DFT results

| compound | space group | system | functional | largest atomic spin magnetic moment [Bohr magnetons] |
|---|---|---|---|---|
| trigonal chromium sulfide chloride | P3m1 | at 2 GPa | HSE06 | 2.830 |